formula; space group; case; method; remark; result
AlGaAs₂ (001)–Al interface; -; -; r²SCAN; -; interfacial energy γ 0.79 J m-2
LiNdO2; P21/c; -; a thermal average over PBEsol's bands (fitted to HSE06's); -; n-type conductivity effective mass from HSE06 bands 1.367 m_e
Mg₂Rh₃Sn₂; R3m, rhombohedral; -; r²SCAN; -; "optical reflectivity R at 450 nm 43 %; optical reflectivity R at 550 nm 55 %; optical reflectivity R at 633 nm 60 %; optical reflectivity R at 650 nm 61 %"
Br₆LiRb₂V; C2/m, monoclinic; -; r²SCAN+U+rVV10; -; "avg. Bader vol. (Rb) 29.1 Å³; avg. Bader vol. (Li) 3.6 Å³; avg. Bader vol. (V) 10.2 Å³; avg. Bader vol. (Br) 36.8 Å³"
HfS₈VZr₂; C222, orthorhombic; -; MS1; -; largest local spin magnetic moment μ_spin 1.168 μ_B
O₆Sn₂Th; Pca2₁, orthorhombic; wavelength: 248, thickness: 2000, diameter: 80, bias: 5, gap: HSE06, bands: semilocal; HSE06, with r²SCAN's spin-orbit correction; -; calculated absorber energy bandgap (Eg) in the photodiode 3.11 eV
CaCd₂O₄Rb₂; C2/m, monoclinic; temp. 300 K; r²SCAN; -; "lattice thermal conductivity κL 2.8 W/(m K); kL (no isotope scattering) 2.8 W/(m K); phonon thermal conductivity for a grain size of 100 nm 2.1 W/(m K); phonon thermal diffusivity Dph 1.4 mm²/s; volumetric heat capacity at constant volume 1.96 MJ/(m³ K); heat-capacity-weighted mean anharmonic linewidth relative to frequency (%) 3.1"
Ga4SiO8; C2/m; Ga on Si's site, in the growth that favours it most; r²SCAN with HSE06 band edges; further charges may be stable; formation energy at the VBM for charge state -1 2.00 eV